First-principles data

Si7C (space group Amm2) was studied in SCAN+rVV10, where its volume of the unit cell equals 276.4 Å³ and its number of formula units Z equals 2.
Within DFT-r2SCAN, W4IrC3 (space group P-6m2) is found to have a volume of the unit cell of 92.80 Å³ and a number of formula units Z of 1.